Sr2FeAs2O6 [C2/m] by r2SCAN+U -> VBM offset between the two spin channels 0.38 eV, energy separation between the spin-up and spin-down conduction band minima 0.39 eV
Mn7(PO4)6 [P-1] by r2SCAN+U -> VBM offset between the two spin channels 0.23 eV, energy separation between the spin-up and spin-down conduction band minima 2.38 eV
Na4Pu3MoN8 [Cm] by DFT (r2SCAN) -> VBM offset between the two spin channels 0.71 eV, energy separation between the spin-up and spin-down conduction band minima 0.90 eV
RbAgScCl6 [C2] by r2SCAN+rVV10 -> VBM offset between the two spin channels 0.28 eV, energy separation between the spin-up and spin-down conduction band minima 3.16 eV
C4H4Br2CuN8O6 [P21/c] by r2SCAN+rVV10 -> VBM offset between the two spin channels 0.30 eV, energy separation between the spin-up and spin-down conduction band minima 0.09 eV
NaSr3MoO6 [C2/c] by r2SCAN+U -> VBM offset between the two spin channels 1.72 eV, energy separation between the spin-up and spin-down conduction band minima 0.51 eV
Mn3OF5 [Cm] by r2SCAN+U -> VBM offset between the two spin channels 1.08 eV, energy separation between the spin-up and spin-down conduction band minima 2.78 eV
SrCmVO4 [Aem2] by r2SCAN+U -> VBM offset between the two spin channels 1.73 eV, energy separation between the spin-up and spin-down conduction band minima 0.56 eV
Li4Ni3Fe3Sn2O16 [Cm] by r2SCAN+U -> VBM offset between the two spin channels 0.57 eV, energy separation between the spin-up and spin-down conduction band minima 0.07 eV
Fe3B7O14 [Cc] by r2SCAN+U -> VBM offset between the two spin channels 0.97 eV, energy separation between the spin-up and spin-down conduction band minima 2.34 eV
Pr4V5Si4O22 [P-1] by r2SCAN+U -> VBM offset between the two spin channels 2.31 eV, energy separation between the spin-up and spin-down conduction band minima 0.75 eV
LiBaNpSe3 [Cmcm] by r2SCAN+rVV10 -> VBM offset between the two spin channels 1.54 eV, energy separation between the spin-up and spin-down conduction band minima 0.35 eV